Calculated properties

According to r2SCAN, Ti4IrZn3 in P4/mmm, No. 123 has an average QTAIM atomic volume of Ti of 10.9 Å³, an average QTAIM atomic volume of Ir of 25.4 Å³ and an average QTAIM atomic volume of Zn of 17.4 Å³.

At the r2SCAN level, CuAu3In in Pmmn shows an average QTAIM atomic volume of Cu of 12.3 Å³, an average QTAIM atomic volume of Au of 20.3 Å³ and an average QTAIM atomic volume of In of 18.7 Å³.

According to r2SCAN, MgZr3As4 in Cmmm has an average QTAIM atomic volume of Mg of 5.9 Å³, an average QTAIM atomic volume of Zr of 14.5 Å³ and an average QTAIM atomic volume of As of 28.6 Å³.

According to r2SCAN, Y3Pt4Ge2 in C2/m, No. 12 has an average QTAIM atomic volume of Y of 14.6 Å³, an average QTAIM atomic volume of Pt of 25.1 Å³ and an average QTAIM atomic volume of Ge of 17.0 Å³.

At the r2SCAN level, La2MgAl2 in Cmmm shows an average QTAIM atomic volume of La of 27.6 Å³, an average QTAIM atomic volume of Mg of 26.1 Å³ and an average QTAIM atomic volume of Al of 28.8 Å³.

At the r2SCAN level, TlLuS2 in R-3m, No. 166 shows an average QTAIM atomic volume of Tl of 29.2 Å³, an average QTAIM atomic volume of Lu of 13.9 Å³ and an average QTAIM atomic volume of S of 28.6 Å³.

At the r2SCAN level, Au2GeBi in R-3m, No. 166 shows an average QTAIM atomic volume of Au of 23.7 Å³, an average QTAIM atomic volume of Ge of 16.2 Å³ and an average QTAIM atomic volume of Bi of 24.8 Å³.

According to r2SCAN+rVV10, C16H11N5O7 in P-1, No. 2 has an average QTAIM atomic volume of C of 9.7 Å³, an average QTAIM atomic volume of H of 5.2 Å³, an average QTAIM atomic volume of O of 15.8 Å³ and an average QTAIM atomic volume of N of 9.7 Å³.